Calculated properties

According to r2SCAN+rVV10, GePS (Pnna) has a nearest-neighbour bond length d(Ge–S) of 2.22 Å and a distance between nearest phosphorus atoms of 2.22 Å.
According to r2SCAN+rVV10, K3SmTb2Te6 (C2/m) has a nearest-neighbour bond length d(Tb–Te) of 3.10 Å, a nearest-neighbour bond length d(Sm–Te) of 3.14 Å and a nearest-neighbour bond length d(K–Te) of 3.46 Å.
According to r2SCAN meta-GGA, MnFe14Co (Cmmm) has a distance between nearest iron atoms of 2.45 Å, a nearest-neighbour bond length d(Fe–Co) of 2.47 Å and a nearest-neighbour bond length d(Mn–Fe) of 2.49 Å.
At the r2SCAN meta-GGA level, Hf6TiIn (P4/mmm) shows a distance between nearest hafnium atoms of 3.08 Å, a nearest-neighbour bond length d(Hf–Ti) of 3.08 Å and a nearest-neighbour bond length d(Hf–In) of 3.10 Å.
According to r2SCAN+rVV10, C10H12N2O2S (P-1) has a nearest-neighbour bond length d(H–N) of 1.02 Å, a nearest-neighbour bond length d(C–H) of 1.08 Å, a nearest-neighbour bond length d(C–O) of 1.22 Å, a nearest-neighbour bond length d(C–N) of 1.33 Å, a distance between nearest carbon atoms of 1.39 Å and a nearest-neighbour bond length d(C–S) of 1.68 Å.
According to r2SCAN+rVV10, Na6TlCl8 (Fm-3m) has a nearest-neighbour bond length d(Na–Cl) of 2.80 Å and a nearest-neighbour bond length d(Tl–Cl) of 2.82 Å.
According to r2SCAN+rVV10, Rb2TiSe3 (Cmcm) has a nearest-neighbour bond length d(Ti–Se) of 2.35 Å and a nearest-neighbour bond length d(Rb–Se) of 3.41 Å.
According to r2SCAN meta-GGA, Ca6Ag2Au (Immm) has a distance between nearest silver atoms of 2.74 Å, a nearest-neighbour bond length d(Ca–Ag) of 3.00 Å and a nearest-neighbour bond length d(Ca–Au) of 3.19 Å.
According to r2SCAN meta-GGA, CaRhZnGa2 (I-4m2) has a nearest-neighbour bond length d(Rh–Ga) of 2.50 Å, a nearest-neighbour bond length d(Zn–Ga) of 2.50 Å and a nearest-neighbour bond length d(Ca–Ga) of 3.18 Å.
At the r2SCAN+rVV10 level, NbOCl3 (P42/mnm) shows a nearest-neighbour bond length d(Nb–O) of 1.91 Å and a nearest-neighbour bond length d(Nb–Cl) of 2.28 Å.
At the r2SCAN meta-GGA level, Zr2CBi (R3m) shows a nearest-neighbour bond length d(Zr–C) of 2.32 Å and a nearest-neighbour bond length d(Zr–Bi) of 3.12 Å.
According to r2SCAN+rVV10, Rb2PbCl6 (Fm-3m) has a nearest-neighbour bond length d(Pb–Cl) of 2.53 Å and a nearest-neighbour bond length d(Rb–Cl) of 3.58 Å.
According to r2SCAN+rVV10, K2TlAgBr4 (Cmcm) has a nearest-neighbour bond length d(Ag–Br) of 2.70 Å, a nearest-neighbour bond length d(K–Br) of 3.13 Å and a nearest-neighbour bond length d(Tl–Br) of 3.37 Å.
At the r2SCAN meta-GGA level, MgSO4 (Pnma) shows a nearest-neighbour bond length d(S–O) of 1.46 Å and a nearest-neighbour bond length d(Mg–O) of 1.98 Å.
According to r2SCAN meta-GGA, Ba2TiTaS6 (R-3m) has a nearest-neighbour bond length d(Ti–S) of 2.39 Å, a nearest-neighbour bond length d(Ta–S) of 2.43 Å and a nearest-neighbour bond length d(Ba–S) of 3.38 Å.
According to r2SCAN meta-GGA, Ir2In5 (C2/c) has a nearest-neighbour bond length d(Ir–In) of 2.68 Å.
At the r2SCAN meta-GGA level, ZrGa2Ge (I4/mmm) shows a distance between nearest gallium atoms of 2.73 Å and a nearest-neighbour bond length d(Zr–Ge) of 2.73 Å.
According to r2SCAN meta-GGA, MgHf2Co3 (P4/mmm) has a nearest-neighbour bond length d(Hf–Co) of 2.64 Å and a nearest-neighbour bond length d(Mg–Co) of 2.75 Å.
According to r2SCAN+rVV10, Cs2Pm2PuS6 (C2/m) has a nearest-neighbour bond length d(Pu–S) of 2.70 Å, a nearest-neighbour bond length d(Pm–S) of 2.82 Å and a nearest-neighbour bond length d(Cs–S) of 3.50 Å.
According to r2SCAN meta-GGA, RhPt2Zn6 (C2/m) has a nearest-neighbour bond length d(Pt–Zn) of 2.57 Å, a nearest-neighbour bond length d(Rh–Zn) of 2.59 Å and a distance between nearest zinc atoms of 2.62 Å.
According to r2SCAN meta-GGA, Ca4GeP4 (P42/nmc) has a nearest-neighbour bond length d(Ge–P) of 2.34 Å and a nearest-neighbour bond length d(Ca–P) of 2.91 Å.
According to r2SCAN+rVV10, C17H14N2O3 (P-1) has a nearest-neighbour bond length d(H–O) of 1.01 Å, a nearest-neighbour bond length d(C–H) of 1.08 Å, a nearest-neighbour bond length d(C–O) of 1.22 Å, a nearest-neighbour bond length d(C–N) of 1.34 Å and a distance between nearest carbon atoms of 1.38 Å.
According to r2SCAN meta-GGA, SrNdH5 (I41md) has a nearest-neighbour bond length d(Nd–H) of 2.35 Å, a distance between nearest hydrogen atoms of 2.42 Å and a nearest-neighbour bond length d(Sr–H) of 2.47 Å.
According to r2SCAN+rVV10, Ge2SiAs3 (C2/m) has a distance between nearest silicon atoms of 2.34 Å, a nearest-neighbour bond length d(Si–As) of 2.41 Å, a nearest-neighbour bond length d(Ge–As) of 2.44 Å and a distance between nearest germanium atoms of 2.44 Å.
According to r2SCAN meta-GGA, HfTiAu (P4/nmm) has a distance between nearest titanium atoms of 2.74 Å and a nearest-neighbour bond length d(Hf–Au) of 2.84 Å.
According to r2SCAN meta-GGA, BaIn3Ga (Cmcm) has a nearest-neighbour bond length d(In–Ga) of 2.69 Å and a nearest-neighbour bond length d(Ba–In) of 3.69 Å.
According to r2SCAN meta-GGA, La4Pt7 (C222) has a distance between nearest platinum atoms of 2.74 Å and a nearest-neighbour bond length d(La–Pt) of 2.90 Å.
According to r2SCAN+rVV10, CuPtSe4 (C2/m) has a nearest-neighbour bond length d(Cu–Se) of 2.40 Å and a nearest-neighbour bond length d(Pt–Se) of 2.50 Å.
At the r2SCAN+U level, MgMnAu2O6 (C2/c) shows a nearest-neighbour bond length d(Mn–O) of 1.81 Å, a nearest-neighbour bond length d(Au–O) of 1.97 Å and a nearest-neighbour bond length d(Mg–O) of 2.05 Å.
According to r2SCAN meta-GGA, Ag6Zn2Al (C2/c) has a nearest-neighbour bond length d(Ag–Zn) of 2.68 Å and a nearest-neighbour bond length d(Ag–Al) of 2.72 Å.
At the r2SCAN meta-GGA level, LiSmW2O8 (P-1) shows a nearest-neighbour bond length d(W–O) of 1.75 Å, a nearest-neighbour bond length d(Li–O) of 1.92 Å and a nearest-neighbour bond length d(Sm–O) of 2.38 Å.
According to r2SCAN meta-GGA, SrGa7 (C2/m) has a distance between nearest gallium atoms of 2.44 Å and a nearest-neighbour bond length d(Sr–Ga) of 3.42 Å.